- monoclinic Cs₃Nb₂AsSe₁₁ in Cc: optB86b-vdW volume of the conventional unit cell 2106 Å³, number of formula units Z 4, volume per atom 30.97 Å³
- cubic WSi in P2₁3: DFT (PBEsol) unit-cell volume 114.0 Å³, number of atoms in the cell 8
- Mg3Hg3Se4Te2 in P3m1: DFT (PBEsol) volume of the conventional unit cell (Z = 1) 355.4 Å³
- CoAgCu4 in Cm: PET-OMat-S (machine-learned potential) unit cell volume (12 atoms) 152.3 Å³, volume per atom 12.69 Å³
- wurtzite gallium phosphide: GFN1-xTB (tight binding) unit-cell volume (4 atoms) 90.12 Å³
- tetragonal Mn₂CoNiAl₂Si₂ in P4̄m2: DFT (r2SCAN) volume of the conventional unit cell (8 atoms) 87.71 Å³
- USi3 in Pm-3m: CHGNet 0.3.0 (machine-learned potential) conventional cell volume (4 atoms) 65.30 Å³
- rhombohedral Ca₂AsI in R3̄m: DFT (PBE) cell volume V (hexagonal axes) 380.7 Å³, number of atoms in the cell 12
- orthorhombic Zn₂GaMg in Pmma: hybrid DFT (HSE06) unit-cell volume (8 atoms) 136.7 Å³, volume per atom 17.09 Å³
- tetragonal GdIr₂Si₂ in I4/mmm: HSEsol unit cell volume 161.5 Å³, number of formula units Z 2
- In3GaTe4 in I-42m: DFT (PBE) cell volume 516.9 Å³, number of formula units Z 2
- hexagonal Zn₃InPAs₂ in P6̄m2: DFT (PBE) cell volume (7 atoms) 151.0 Å³, volume per atom 21.57 Å³
- orthorhombic BaTh₂S₄ in Cmcm: DFT (r2SCAN) unit-cell volume 777.6 Å³, number of formula units Z 4
- Fe2NiCu in Pmmm: DFT (r2SCAN) conventional cell volume 45.76 Å³, number of atoms in the cell 4
- orthorhombic Mg₂Ir₃Zn₃ in Amm2: MACE-MPA-0 (machine-learned potential) unit cell volume (16 atoms) 246.1 Å³
- Sr2AuZn2 in C2/m: DFT (r2SCAN) volume of the conventional unit cell (Z = 4) 550.6 Å³
- cubic Mo₆Ni₁₆Si₇ in Fm3̄m: DFT (r2SCAN) conventional cell volume (116 atoms) 1346 Å³
- trigonal EuIr₂P₂ in P3₂21: PBE+U volume of the unit cell (15 atoms) 280.9 Å³
- cubic K₄BrCl₃ in Pm3̄m: PET-MAD-S 1.6 (machine-learned potential) volume of the unit cell (8 atoms) 259.2 Å³
- tetragonal Hf₅Zn in P4/mmm: r²SCAN+D3(BJ) unit-cell volume (Z = 1) 124.1 Å³
- rhombohedral K₂MnNb₆Cl₁₈ in R3̄: r²SCAN+U unit cell volume (hexagonal axes, Z = 3) 1871 Å³
- rhombohedral AlGaO₃ in R32: revPBE conventional cell volume (hexagonal axes, Z = 6) 288.6 Å³, volume per atom 9.621 Å³
- hexagonal AgScGa in P6₃/mmc: hybrid DFT (HSE06) cell volume 112.0 Å³, number of formula units Z 2
- Ba4Ag3Ge20 in Pm-3n: vdW-DF-cx conventional cell volume 1270 Å³, number of atoms in the cell 54
- orthorhombic Ho₅Pt₂Te₂ in Cmce: DFT (r2SCAN) conventional cell volume 932.0 Å³, number of atoms in the cell 36
- orthorhombic CZTS in Pmn2₁: DFT (PBEsol) conventional cell volume 311.8 Å³, number of atoms in the cell 16, volume per atom 19.49 Å³
- scheelite strontium tungstate: DFT (PBEsol) cell volume V 345.8 Å³, number of atoms in the cell 24, volume per atom 14.41 Å³
- trigonal AuAg₂Sn in P3m1: RPBE cell volume (4 atoms) 83.78 Å³, volume per atom 20.95 Å³
- C15 ScAl₂: RPBE cell volume V 447.4 Å³, number of formula units Z 8, volume per atom 18.64 Å³
- InAl2As2Sb in Imm2: PBE+D3(BJ) unit-cell volume (Z = 2) 317.5 Å³, volume per atom 26.45 Å³
- hexagonal Y₄C₂SbAs in P6̄m2: BLYP cell volume (8 atoms) 177.9 Å³, volume per atom 22.24 Å³
- ScGe in Cmcm: DFT (LDA) conventional cell volume (8 atoms) 144.0 Å³, volume per atom 18.00 Å³